We ran HSE06 on ordered RhCd0.5Zn1.5 [Cmmm, #65] and found that its lowest optical phonon frequency at Γ (imaginary shown as negative) is 100.7 cm⁻¹.
When alpha-lead tetragermanate is calculated with r2SCAN, the energy separation between the two highest valence bands is 0.00 eV.
We ran r²SCAN+rVV10 on TlSrAsS4 [P21/m] and found that its conduction-band density-of-states effective mass is 0.94 m_0, its effective density of states in the conduction band at 300 K is 2.3e+19 cm⁻³, its energy separation to the next conduction band is 0.28 eV, its m_h is 0.95 m_0, its hole DOS mass m_dh is 1.5 m_0 and its N_V (300 K) is 4.6e+19 cm⁻³.
We ran r2SCAN on CuIn [Cmcm, #63] and found that its DOS at the Fermi level is 0.31 per eV per atom.
When Y3NiN [Cmcm, #63] is calculated with r2SCAN, the electric field gradient (EFG) V_zz at nickel nuclei is -2.23 ×10²¹ V/m², the electric field gradient asymmetry η at the nickel nucleus is 0.61, the magnitude of the Ni quadrupole coupling constant is 8.75 MHz, the highest zero-field quadrupole resonance frequency of the Ni nuclei is 4.64 MHz, the electric field gradient (EFG) V_zz at nitrogen nuclei is -0.58 ×10²¹ V/m² and the electric field gradient asymmetry η at the nitrogen nucleus is 0.36.
We ran r2SCAN on the (101) surface of BaMgS2 [Pnma] (remark: perhaps lowered by a distortion) and found that its surface energy γ is 0.56 J/m2.
We ran r2SCAN on Sc2ZrNi4Ge2Si2 [Immm, #71] and found that its reflectivity at 450 nm is 46 %, its reflectivity at 550 nm is 50 %, its reflectivity at 633 nm is 48 % and its reflectivity at 650 nm is 48 %.
We ran r²SCAN+rVV10 on La2SnI2 [P-3m1, #164] and found that its conduction-band density-of-states effective mass is 1.1 m_0, its effective density of states in the conduction band at 300 K is 2.8e+19 cm⁻³, its energy separation to the next conduction band is 1.39 eV, its m_h is 1.6 m_0, its hole DOS mass m_dh is 3.1 m_0 and its N_V (300 K) is 1.3e+20 cm⁻³.